HSE06 hybrid DFT run on Ca2SiGeO6 (R-3m), 2 + 2 superlattice finished: heat of formation = -2.58 eV atom⁻¹
r2SCAN meta-GGA run on TiRuGe (P-62m) finished: B0 = 201 GPa
r2SCAN+rVV10 shifted to the HSE06 gap run on Rb2CaEuP2 (P-4m2, #115) finished: refractive index at 589 nm (E ⊥ c) = 2.59, RI at 589 nm (along c) = 2.47
r2SCAN+rVV10 run on Pbcn Mo2C(111) on Pbcn W2C(111) finished: work of separation W_sep = 6.91 J/m^2, shortest nearest-neighbor distance across the interface = 2.09 Å, work function of Mo2C minus that of W2C = -0.304 eV
r2SCAN+rVV10 run on TaRuSb(110) deposited on RbMnF3(110), coincidence cell 2 finished: work of separation W_sep = 1.40 J/m^2, shortest nearest-neighbor distance across the interface = 2.03 Å, interface dipole potential step ΔV = 0.554 eV
PBEsol, with the gap widened to HSE06's run on Cs3Ag3As2 (R-3m, #166) finished: electronic dielectric constant with a scissor shift to the HSE06 band gap = 6.5, static dielectric constant ε0 with a scissor correction to the HSE06 gap = 12.4
r2SCAN + SOC run on SrS (Pm-3m, #221), valence-band holes finished: maximum PF/τ at 300 K = 14 ×10¹⁰ W/(m K² s), maximum PF/τ at 600 K = 42 ×10¹⁰ W/(m K² s), maximum PF/τ at 900 K = 89 ×10¹⁰ W/(m K² s)
r2SCAN meta-GGA run on CdZnSi2P4 (I-4), at 300 K finished: κ_lat = 15 W m-1 K-1, lattice thermal conductivity κ_pure of isotopically pure material = 16 W m-1 K-1, lattice thermal conductivity of a polycrystal with 100 nm grains = 4.5 W m-1 K-1, phonon thermal diffusivity Dph = 8.8 mm²/s, constant-volume heat capacity = 1.75 MJ/(m³ K), anharmonic phonon line width in % of frequency (heat-capacity-weighted average) = 0.74
r2SCAN meta-GGA run on Pd7Pt2In3 (Fmmm, #69) finished: volume per atom = 16.1 Å³ per atom
DFT-LDA run on Zr3Ga (Pm-3m, #221) finished: heat of formation = -0.40 eV atom⁻¹
r2SCAN meta-GGA run on Mg4La5Al (P4/mmm, #123), (110)-oriented surface, 10.9 Å film finished: electronic density of states near the Fermi level (within about 0.2 eV) = 0.946 states/eV per atom
r2SCAN meta-GGA run on YCo2Ga3 (Cmcm, #63) finished: N(EF) = 0.52 per eV per atom